HISS run on GaB₃P₂Sb₂ [Amm2, no. 38] finished: cell volume = 264.6 Å³, number of formula units Z = 2
PET-OMat-S (machine-learned potential) run on SrIn₂P₂ [P6₃/mmc, no. 194] finished: cell volume (Z = 2) = 268.9 Å³
r2SCAN+rVV10 run on Ag2InBi2 [P21/m] finished: unit cell volume (Z = 2) = 249.3 Å³
DFT-LDA run on YV2Ge2 [I4/mmm] finished: unit cell volume = 164.2 Å³, number of formula units Z = 2